First-principles data

PET-MAD-S 1.6 (machine-learned potential) run on KBaI₃ [P4/mbm, tetragonal] finished: cell volume V = 543.3 Å³, number of formula units Z = 2
B3LYP run on Pb2Zn3S2Se3 [Imm2] finished: unit-cell volume = 567.8 Å³, number of formula units Z = 2, volume per atom = 28.39 Å³
r²SCAN run on MgCa₂Pt₂ [Immm, orthorhombic] finished: unit cell volume = 219.7 Å³, number of atoms in the cell = 10
SevenNet-l3i5 (machine-learned potential) run on rutile HfO2 [P42/mnm] finished: unit cell volume (6 atoms) = 76.33 Å³, volume per atom = 12.72 Å³
r²SCAN run on InW₂N₅ [P2/m, monoclinic] finished: volume of the conventional unit cell = 125.7 Å³, number of formula units Z = 1, volume per atom = 15.71 Å³
PBEsol run on MgCu₅ [P6/mmm, hexagonal] finished: volume of the conventional unit cell (6 atoms) = 80.62 Å³
revTPSS run on Ni₅B₄ [P2₁/m, monoclinic] finished: unit cell volume = 290.5 Å³, number of atoms in the cell = 36, volume per atom = 8.070 Å³
PET-OMat-S (machine-learned potential) run on CaHgGeSe₃ [P6̄, hexagonal] finished: volume of the unit cell (6 atoms) = 194.3 Å³
r²SCAN run on Cr3RhIr4 [I4/mmm] finished: conventional cell volume (16 atoms) = 218.7 Å³
LDA run on Ir [R3̄m, rhombohedral] finished: unit cell volume (hexagonal axes) = 126.2 Å³, number of atoms in the cell = 9, volume per atom = 14.02 Å³
PBE run on K₂Au₂SnS₄ [P1̄, triclinic] finished: cell volume V (Z = 2) = 530.5 Å³
r²SCAN run on HoH2 [Fm-3m] finished: volume of the conventional unit cell (Z = 4) = 135.7 Å³, volume per atom = 11.31 Å³
PBE run on Se [Pbam, orthorhombic] finished: volume of the unit cell (4 atoms) = 102.7 Å³
HSE06 run on A15 W finished: conventional cell volume (8 atoms) = 128.4 Å³
HSE06+D3(BJ) run on SiGe₅P₆ [Cm, monoclinic] finished: unit cell volume = 488.9 Å³, number of atoms in the cell = 24
PET-MAD-S 1.6 (machine-learned potential) run on HfZr2O6 [Immm] finished: conventional cell volume = 195.7 Å³, number of formula units Z = 2, volume per atom = 10.87 Å³
r²SCAN run on ZrNb5 [C2/m] finished: unit cell volume = 225.0 Å³, number of formula units Z = 2, volume per atom = 18.75 Å³
PBEsol run on Sr₂PbTiO₆ [P4mm, tetragonal] finished: unit cell volume (10 atoms) = 140.4 Å³
PBEsol run on Ge3O4 [P42/mbc] finished: unit cell volume (28 atoms) = 364.3 Å³
PBE run on TiMoRu₂ [P4/mmm, tetragonal] finished: conventional cell volume (Z = 1) = 58.88 Å³
PET-OMat-S (machine-learned potential) run on Cd₂Hg₃Se₂Te₃ [Cm, monoclinic] finished: unit-cell volume = 683.8 Å³, number of atoms in the cell = 20, volume per atom = 34.19 Å³
r²SCAN run on VCoNiSi₃ [R3m, rhombohedral] finished: unit-cell volume (hexagonal axes, 18 atoms) = 233.2 Å³, volume per atom = 12.96 Å³
r2SCAN+rVV10 run on KLi₃TiO₄ [P1̄, triclinic] finished: conventional cell volume (Z = 4) = 416.2 Å³
HSE06 run on Na7LiO4 [Imm2] finished: conventional cell volume (24 atoms) = 368.4 Å³